Calculated properties

melt-quenched amorphous C:H (11 at.% H, 3.221 g/cc) by r2SCAN+rVV10 (remark: a learned potential made the glass; the glass is under strong stress) => scalar pressure P 22.0 GPa